According to r²SCAN+rVV10, RaO2H2 in No. 5 has a calculated band gap Eg of 4.3 eV. At the RPBE level, ZrWS2 in Pmm2 (-3% uniaxial strain along [010]) shows a calculated band gap Eg of 0.0 eV. According to HSE06, Ru3CrSi3Te in No. 146 has a calculated band gap Eg of 0.0 eV. According to HSE06, Dion–Jacobson layered perovskite Nb2LaCsO7 has a calculated band gap Eg of 3.1 eV. At the HSE06 level, BiMg3N in No. 221 shows a calculated band gap Eg of 1.3 eV. According to PBEsol+D3(BJ), ordered AlAs0.5P0.5 in No. 115 (3 + 3 superlattice) has a calculated band gap Eg of 1.2 eV. According to HSE06, wurtz-stannite CdCu2SiSe4 has a calculated band gap Eg of 1.6 eV. According to HSE06, RbSnBr2F in Cm has a calculated band gap Eg of 2.6 eV.